DFT results

Calculations on rhombohedral Cr2Rh2C (R-3m, No. 166) with PBEsol yield a conventional cell volume (hexagonal axes) of 164.8 Å³ and a number of atoms in the cell of 15.
Calculations on cubic CaPt3 (Pm-3m, No. 221) with r²SCAN yield a conventional cell volume (Z = 1) of 67.28 Å³ and a volume per atom of 16.82 Å³.
With LAK, we obtain for cubic MnFe2Al (Fm-3m, No. 225) (remark: not the ground state) a conventional cell volume (Z = 4) of 217.0 Å³.
Calculations on hexagonal MgZnSe2 (P63mc, No. 186) with PET-MAD-S 1.6 (machine-learned potential) yield a conventional cell volume of 196.0 Å³ and a number of formula units Z of 2.
Calculations on orthorhombic PdPt5ZnAl (I212121, No. 24) with PBEsol yield a conventional cell volume of 463.3 Å³ and a number of atoms in the cell of 32.
With r²SCAN+U, we obtain for monoclinic MnGeO4 (P21/c, No. 14) a conventional cell volume of 111.7 Å³, a number of formula units Z of 2 and a volume per atom of 9.310 Å³.
Calculations on Ti3Co13 (P-6m2) with EAM (force field) yield a conventional cell volume of 195.9 Å³ and a number of formula units Z of 1.
Calculations on trigonal Hf2SeS3 (P-3m1, No. 164) with PET-OMat-S+D3(BJ) (machine-learned potential) yield a conventional cell volume of 268.1 Å³, a number of atoms in the cell of 12 and a volume per atom of 22.34 Å³.